Calculated properties

ordered Hf0.5Zr0.5SiO4 (space group I-4m2, #119) was studied in DFT (r2SCAN), where its mean phonon frequency (Hf) equals 166 cm-1, its mean phonon frequency (Zr) equals 242 cm-1, its mean phonon frequency (Si) equals 602 cm-1 and its mean phonon frequency (O) equals 512 cm-1.
Within DFT (r2SCAN), La5Cu2Bi (space group I4/mcm, #140) is found to have a nearest neighbours (La–Cu) of 3.09 Å and a nearest neighbours (La–Bi) of 3.37 Å.
Within DFT (r2SCAN), Tl3(SO4)F (space group P-43m) is found to have a field gradient Vzz (Tl) of -4.28 ×10²¹ V/m², a field gradient's asymmetry (Tl) of 0.00, a field gradient Vzz (S) of 0.00 ×10²¹ V/m², a field gradient Vzz (O) of 13.3 ×10²¹ V/m², a field gradient's asymmetry (O) of 0.00 and a quadrupole coupling size (O) of 8.25 MHz.
ScNiIrSn (space group F-43m) was studied in DFT (r2SCAN), where its unscreened plasma energy of free electrons equals 2.32 eV, its lowest plasmon equals 14.59 eV, its sunlight absorbed by an opaque piece equals 48 %, its daylight through a 10 nm film equals 33 % and its mean interband ε2 from 800 to 2500 nm equals 48.
Within r2SCAN+rVV10, FrMnAs (space group P4/nmm) is found to have an energy above hull of 0.0 meV/atom, a density of 6.56 g/cm³ and a formation energy with spin-orbit coupling of -0.639 eV/atom.
Within DFT (r2SCAN), La3Sc2 (space group R-3m) is found to have an energy above hull of 87 meV/atom, a cohesive energy of 3.88 eV/atom and a density of 5.27 g/cm³.
Within r2SCAN+U, CuMg14FeO16 (space group Pmmm, #47) is found to have a log moment slope with log volume of 0.35 and a hydrostatic bulk modulus of 167 GPa.
Within r2SCAN with spin–orbit coupling, holes in Y3InO6 (space group Cmc21, #36) is found to have a highest power factor over relaxation time (300 K) of 16 ×10¹⁰ W/(m K² s), a highest power factor over relaxation time (600 K) of 22 ×10¹⁰ W/(m K² s) and a highest power factor over relaxation time (900 K) of 23 ×10¹⁰ W/(m K² s).
Within DFT (r2SCAN), CaCu9Al4 (space group I4/mcm) is found to have a calculated band gap of 0.00 eV.
Within DFT (r2SCAN), NiRh9Pt2 (space group P4/mmm, #123) is found to have a magnetisation of 0.25 T and a spin polarisation at Fermi level of -5 %.
Ge2H12B2N2 (space group P21/c, #14) (at 1 GPa) was studied in r2SCAN+rVV10, where its hole mass (harmonic mean over directions) equals 1.323 m_e.
Mg4IrCu (space group I422) was studied in DFT (PBEsol), where its lowest optical phonon at the zone centre (negative if imaginary) equals 96.84 cm⁻¹.
Y7Rh2Pd2 (space group Imm2, #44) was studied in DFT (r2SCAN), where its states at the Fermi level equals 0.79 per eV per atom.
tapiolite FeTa2O6 was studied in r2SCAN+U, where its sizes of spin moments (with spin-orbit coupling, Fe) equals 3.49 μB.
C at a substitutional site in 2H-Si (in the growth regime where the defect forms most readily) was studied in r2SCAN with HSE06 band edges, where its formation energy with Fermi level in mid gap equals 2.14 eV.
Within hybrid DFT (HSE06), LaY3O6 (space group C2, #5) is found to have a calculated band gap of 5.19 eV.
Ca2CuFeO3S (space group P4/nmm, #129) was studied in r2SCAN and PBEsol+U, where its electronic permittivity equals 6.62, its ionic permittivity equals 41.0, its refractive index equals 2.57, its birefringence equals 0.205, its reflectance below the gap equals 0.194 and its electronic polarisability equals 16.8 Å³ per formula unit.
Within r2SCAN with HSE06 band edges, substitutional Se on the S site in AgPS (space group Pnma, #62) (in the growth regime where the defect forms most readily) is found to have a formation energy with Fermi level at valence band top (charge 0) of 0.15 eV.
ordered Cu2ZrTe2.5S0.5 (space group Cm, #8) ((001) biaxial strain, ε = +1.5%) was studied in GW (G₀W₀@r2SCAN), where its calculated smallest direct gap equals 0.879 eV.
Within DFT (r2SCAN), La6Mg23Bi (space group Fm-3m, #225) is found to have a permittivity at 633 nm (ε1) of -12 and a permittivity at 633 nm (ε2) of 21.
Au3NiIn2 (space group P3m1, #156) was studied in hybrid DFT (HSE06), where its density of states within about 0.2 eV of the Fermi level equals 0.327 states/eV per atom.
A Te-site vacancy in Nb3TeI7 (space group P3m1, #156) was studied in hybrid DFT (HSE06), where its transition level above valence band (+1/0) equals 0.31 eV and its transition level below conduction band (+1/0) equals 0.86 eV.
V3Co20B6 (space group Fm-3m, #225) was studied in r2SCAN+DMFT at 600 K with a fixed double counting, where its magnetic ions' share of the states at the poorer edge of the gap by DMFT, taken as 0 if there is no gap or a wide band sets it equals 0.00 % and its mean lasting moment of the Co atoms by DMFT equals 0.31 μB.
Within r2SCAN+rVV10 with HSE06 band edges, R-3c Ga2O3(0001) on Fm-3m PbS(111) is found to have a valence offset (film less substrate) of -3.54 eV.
Within rev-vdW-DF2, As4Se3 (space group R-3m, #166) ([1-100] axis strained uniaxially by +0.75%) is found to have a lowest optical phonon at the zone centre (negative if imaginary) of 36.63 cm⁻¹.
Within hybrid DFT (HSE06), F on O's site in amorphous HfAl2O5 (remark: this method failed its lab check; a learned potential made the glass) is found to have a standard deviation over sites of the transition level above valence band (0/-1) of 0.60 eV.
Within DFT (r2SCAN), TiGe2O6 (space group C2/c, #15) is found to have a hole mass (along b) of 2.0 m_e, a hole mass (along c) of 2.6 m_e and a hole mass (normal to the bc plane) of 22 m_e.
Within r2SCAN with spin–orbit coupling, In3AsTeSe2 (space group Cm, #8) (remark: The undoped crystal's own electrons and holes change the coefficient by 10 μV/K or more up to 10¹⁹ per cm³ at 900 K, and the second set's often at heavier doping and lower temperature too. Those values hang on the gap, and on giving electrons and holes the same relaxation time. r2SCAN usually makes a gap too narrow. HSE06 gives these bands a gap of 1.10 eV) is found to have a undoped conductivity over relaxation time (best conducting, 600 K) of 0.0077 ×10¹⁸ per Ω m s, a undoped conductivity over relaxation time (best conducting, 900 K) of 0.13 ×10¹⁸ per Ω m s, a undoped conductivity over relaxation time (second, 600 K) of 0.0050 ×10¹⁸ per Ω m s, a undoped conductivity over relaxation time (second, 900 K) of 0.084 ×10¹⁸ per Ω m s, a undoped conductivity over relaxation time (third, 600 K) of 0.0038 ×10¹⁸ per Ω m s and a undoped conductivity over relaxation time (third, 900 K) of 0.063 ×10¹⁸ per Ω m s.
Within hybrid DFT (HSE06), KLaI4 (space group P2/m, #10) is found to have a calculated least direct gap of 3.38 eV, a calculated band gap with spin-orbit coupling of 3.12 eV and a calculated least direct gap with spin-orbit coupling of 3.12 eV.
Al4PAsBiSb (space group Pm) was studied in r2SCANh, where its calculated band gap equals 1.14 eV.
Within HSE06 with spin–orbit coupling, Hg0.3125Zn0.6875Se/ZnS0.375Te0.625, coherently strained to (001)-oriented Zn0.625Cd0.375Se is found to have an electron barrier from the first layer into the second of 0.994 eV, a hole barrier from the first layer into the second of -0.368 eV, a calculated first layer's gap of 1.28 eV and a calculated second layer's gap of 1.90 eV.
Within DFT (r2SCAN), NbAl12 (space group Im-3, #204) is found to have a plasma frequency of 3.58 eV, a rms Fermi velocity of 3.93 ×10⁵ m/s and a resistivity times mean free path of 16.9 ×10⁻¹⁶ Ω m².